DFT results

formula & symmetry & system & method & remark & result \\
\hline
cesium sodium plutonium bromide Cs2NaPuBr6 & Fm-3m & - & r²SCAN+U & - & E_hull 0.0 meV atom⁻¹; D_calc 4.43 g/cm3 \\
lanthanum copper zinc phosphide LaCuZnP2 & P3m1 & holes & r²SCAN + spin-orbit coupling & The undoped crystal's own electrons and holes change the coefficient by 10 μV/K or more up to 10¹⁸ per cm³ at 300 K, up to 10¹⁹ at 600 K and up to 10²⁰ at 900 K, and the second set's often at heavier doping and lower temperature too. Those values, of which some even have their sign reversed, hang on the gap, and on giving electrons and holes the same relaxation time. r2SCAN usually makes a gap too narrow. HSE06 gives these bands a gap of 0.48 eV & maximum power factor divided by relaxation time at room temperature 7.5 ×10¹⁰ W/(m K² s); maximum power factor divided by relaxation time at 600 K 28 ×10¹⁰ W/(m K² s); maximum power factor divided by relaxation time at 900 K 54 ×10¹⁰ W/(m K² s) \\
Ca3Cu2O4Br2 & I4/mmm & - & r²SCAN+rVV10 & - & ∂Eg/∂p 0.7 meV/GPa; calculated band-gap deformation potential dE_g/d ln V -0.03 eV; calculated aV (lowest direct gap) 0.38 eV; normalized volume derivative of the magnetic moment, (V/M)(dM/dV) 0.09; bulk modulus −V(∂P/∂V) 35.6 GPa \\
strontium bismuth platinum oxide Sr4BiPt4O11 & P-1 & - & r²SCAN & - & volume per atom 14.4 Å³/atom \\